Calculated properties

Q: What does r2SCAN+rVV10 give for Li₄Y₃UTe₈ (R3̄m, no. 166)?
A: The energy above the convex hull is 9 meV per atom, the atomization energy per atom is 4.27 eV atom⁻¹, the volumetric mass density is 5.60 g/cm3 and the E_form (SOC) is -1.408 eV atom⁻¹.

Q: What does r2SCAN+rVV10 give for RbTmHgTe₃ (Cmcm, no. 63) (remark: 4f levels left out)?
A: The energy above the convex hull is 0.0 meV per atom, the volumetric mass density is 6.77 g/cm3 and the E_form (SOC) is -1.129 eV atom⁻¹.

Q: What does r²SCAN give for NaAlSiO₄ (P2₁3, no. 198)?
A: The energy above the convex hull is 18 meV per atom, the atomization energy per atom is 5.91 eV atom⁻¹ and the volumetric mass density is 2.39 g/cm3.
In the lab, NaAlSiO4 (nepheline, P63) shows a density of 2.623 g/cm³ (293 K).

Task: estimate the r2SCAN+U result for Y2MgMnO6 (P21/c).
Answer: energy above the convex hull 0.0 meV per atom and volumetric mass density 5.39 g/cm3

Q: What does r2SCAN+rVV10 give for Ba3Al2Te6 (C2/c)?
A: The energy above the convex hull is 28 meV per atom, the atomization energy per atom is 4.07 eV atom⁻¹, the volumetric mass density is 5.04 g/cm3 and the E_form (SOC) is -1.407 eV atom⁻¹.

Task: estimate the r²SCAN result for Ce4NS3Cl3 (Cmc21).
Answer: energy above the convex hull 0.0 meV per atom, atomization energy per atom 5.51 eV atom⁻¹ and volumetric mass density 4.89 g/cm3

Task: estimate the r²SCAN result for LaCrS3 (Pnma).
Answer: energy above the convex hull 0.0 meV per atom, atomization energy per atom 5.06 eV atom⁻¹ and volumetric mass density 4.81 g/cm3
Experiment gives LaCrS3 (monoclinic, P21/c) a density of 4.22 g/cm³ (single crystal, X-ray density).

Task: estimate the r2SCAN+rVV10 result for PbCd₃Cl₈ (R3̄m, no. 166).
Answer: energy above the convex hull 41 meV per atom, atomization energy per atom 2.86 eV atom⁻¹, volumetric mass density 4.37 g/cm3 and E_form (SOC) -1.370 eV atom⁻¹

Q: What does r2SCAN+U+rVV10 give for ordered TiI₁.₅Br₁.₅ (Pm, no. 6)?
A: The energy above the convex hull is 22 meV per atom, the volumetric mass density is 4.46 g/cm3 and the E_form (SOC) is -1.152 eV atom⁻¹.

Q: What does r2SCAN+U give for Cu₃CoCl₂F₆ (C2/m, no. 12)?
A: The energy above the convex hull is 82 meV per atom and the volumetric mass density is 4.31 g/cm3.

Task: estimate the r2SCAN+rVV10 result for gallium tribromide (P2₁/c, no. 14).
Answer: energy above the convex hull 0.0 meV per atom, atomization energy per atom 2.78 eV atom⁻¹ and volumetric mass density 4.07 g/cm3
Experiment gives GaBr3 (orthorhombic) a density of 3.69 g/cm³ (298 K). Experiment gives GaBr3 (phase not stated) a cohesive energy of 2.64 eV per atom (heats of formation).

Task: estimate the r2SCAN+rVV10 result for C6H11I3N2 (P-1).
Answer: energy above the convex hull 172 meV per atom, atomization energy per atom 4.05 eV atom⁻¹, volumetric mass density 2.77 g/cm3 and E_form (SOC) -0.144 eV atom⁻¹